Within DFT (r2SCAN), Ba2LaOsO6 (Fm-3m, No. 225) is found to have an absolute local spin moment on Os including SOC of 1.30 μB.
Within DFT (r2SCAN), AlPu3S6 (Cmc21) is found to have an electron DOS mass mde of 8.3 m₀, an electron effective density of states (Nc) at 300 K of 6e+20 cm^-3, an energy of the next same-spin conduction band above the lowest conduction band of 0.00 eV, an effective hole mass of 28 m₀, a valence band DOS mass of 11 m₀ and a hole effective density of states (Nv) at 300 K of 9.4e+20 cm^-3.
SrIrSbO6 (P-31c) was studied in r2SCAN shifted to the HSE06 gap, where its RI (long-wavelength limit) equals 2.52, its ε∞ equals 6.35, its real part of the complex refractive index at 589 nm equals 1.18, its long-wavelength Δn equals 0.705, its optical anisotropy Δn (589 nm) equals 1.496 and its direct absorption onset at α = 1 μm⁻¹ equals 1.52 eV.
Ho3Ga4 (Immm, No. 71) was studied in r2SCAN+rVV10, where its Ep,mid/Ep,max of the three principal plasma energies equals 0.84, its solar absorptivity of a planar surface equals 50 %, its daylight transmittance at a film thickness of 10 nm equals 35 %, its localized surface plasmon resonance quality factor −ε1/ε2 at 633 nm equals 0.05, its reflectance at 633 nm equals 51 % and its ΔR between polarizations at 633 nm equals 23 points.